DFT results

formula & space group & system & functional & remark & result \\
\hline
Nb1 Rh1 Sn1 & F$\bar{4}$3m & positive charge carriers (holes) & r²SCAN + SOC & The undoped crystal's own electrons and holes change the coefficient by 10 μV/K or more up to 10¹⁹ per cm³ at 900 K, and the second set's often at heavier doping and lower temperature too. Those values hang on the gap, and on giving electrons and holes the same relaxation time. HSE06 gives these bands a gap of 1.28 eV & Seebeck coefficient at 600 K (doping 1e+18 per cm³) 726 μV/K; Seebeck coefficient at 600 K (doping 1e+19 per cm³) 532 μV/K; Seebeck coefficient at 600 K (doping 1e+20 per cm³) 342 μV/K; Seebeck coefficient at 600 K (doping 1e+21 per cm³) 192 μV/K \\
Ba4 Ca1 F10 & I4/m & CB electrons & r²SCAN + SOC & - & Seebeck coefficient at 600 K (doping 1e+18 per cm³) -530 μV/K; Seebeck coefficient at 600 K (doping 1e+19 per cm³) -335 μV/K; Seebeck coefficient at 600 K (doping 1e+20 per cm³) -168 μV/K; Seebeck coefficient at 600 K (doping 1e+21 per cm³) -70 μV/K \\
Al1 Hf2 Pt2 Sb1 & I$\bar{4}$2d & CB electrons & HSE06 + SOC & - & Seebeck coefficient at 600 K (doping 1e+18 per cm³) -627 μV/K; Seebeck coefficient at 600 K (doping 1e+19 per cm³) -430 μV/K; Seebeck coefficient at 600 K (doping 1e+20 per cm³) -247 μV/K; Seebeck coefficient at 600 K (doping 1e+21 per cm³) -96 μV/K \\
Ba2 Ge2 O1 S6 Zn1 & P$\bar{4}$2$_{1}$m & positive charge carriers (holes) & r²SCAN + SOC & - & Seebeck coefficient at 600 K (doping 1e+18 per cm³) 772 μV/K; Seebeck coefficient at 600 K (doping 1e+19 per cm³) 573 μV/K; Seebeck coefficient at 600 K (doping 1e+20 per cm³) 375 μV/K; Seebeck coefficient at 600 K (doping 1e+21 per cm³) 175 μV/K \\
Au3 Rb1 Se2 & P$\bar{3}$m1 & positive charge carriers (holes) & HSE06 + SOC & - & Seebeck coefficient at 600 K (doping 1e+18 per cm³) 552 μV/K; Seebeck coefficient at 600 K (doping 1e+19 per cm³) 357 μV/K; Seebeck coefficient at 600 K (doping 1e+20 per cm³) 183 μV/K; Seebeck coefficient at 600 K (doping 1e+21 per cm³) 60 μV/K \\
Ba1 I4 O12 Pd1 & P1 & CB electrons & r²SCAN + SOC & - & Seebeck coefficient at 600 K (doping 1e+18 per cm³) -751 μV/K; Seebeck coefficient at 600 K (doping 1e+19 per cm³) -553 μV/K; Seebeck coefficient at 600 K (doping 1e+20 per cm³) -354 μV/K; Seebeck coefficient at 600 K (doping 1e+21 per cm³) -149 μV/K \\
Ge4 O9 Pb1 & C2 & CB electrons & r²SCAN + SOC & - & Seebeck coefficient at 600 K (doping 1e+18 per cm³) -726 μV/K; Seebeck coefficient at 600 K (doping 1e+19 per cm³) -528 μV/K; Seebeck coefficient at 600 K (doping 1e+20 per cm³) -330 μV/K; Seebeck coefficient at 600 K (doping 1e+21 per cm³) -140 μV/K \\
Ba1 Mo2 O8 Rb2 & R$\bar{3}$m & CB electrons & HSE06 + SOC & - & Seebeck coefficient at 600 K (doping 1e+18 per cm³) -770 μV/K; Seebeck coefficient at 600 K (doping 1e+19 per cm³) -572 μV/K; Seebeck coefficient at 600 K (doping 1e+20 per cm³) -374 μV/K; Seebeck coefficient at 600 K (doping 1e+21 per cm³) -180 μV/K \\
AgCd2GaTe4 & I-42m & holes & r²SCAN + SOC & The undoped crystal's own electrons and holes change the coefficient by 10 μV/K or more up to 10¹⁸ per cm³ at 900 K, and the second set's often at heavier doping and lower temperature too. Those values hang on the gap, and on giving electrons and holes the same relaxation time. r2SCAN usually makes a gap too narrow. HSE06 gives these bands a gap of 1.18 eV & Seebeck coefficient at 600 K (doping 1e+18 per cm³) 556 μV/K; Seebeck coefficient at 600 K (doping 1e+19 per cm³) 361 μV/K; Seebeck coefficient at 600 K (doping 1e+20 per cm³) 184 μV/K; Seebeck coefficient at 600 K (doping 1e+21 per cm³) 65 μV/K \\
Ba2 La1 O6 Ta1 & P2$_{1}$/c & CB electrons & r²SCAN + SOC & - & Seebeck coefficient at 600 K (doping 1e+18 per cm³) -686 μV/K; Seebeck coefficient at 600 K (doping 1e+19 per cm³) -488 μV/K; Seebeck coefficient at 600 K (doping 1e+20 per cm³) -294 μV/K; Seebeck coefficient at 600 K (doping 1e+21 per cm³) -131 μV/K \\
Be2SeS & P-4m2 & holes & HSE06 + SOC & - & Seebeck coefficient at 600 K (doping 1e+18 per cm³) 597 μV/K; Seebeck coefficient at 600 K (doping 1e+19 per cm³) 401 μV/K; Seebeck coefficient at 600 K (doping 1e+20 per cm³) 224 μV/K; Seebeck coefficient at 600 K (doping 1e+21 per cm³) 94 μV/K \\
Ag1 Ga1 Se4 Zn2 & Pm & CB electrons & HSE06 + SOC & - & Seebeck coefficient at 600 K (doping 1e+18 per cm³) -327 μV/K; Seebeck coefficient at 600 K (doping 1e+19 per cm³) -151 μV/K; Seebeck coefficient at 600 K (doping 1e+20 per cm³) -51 μV/K \\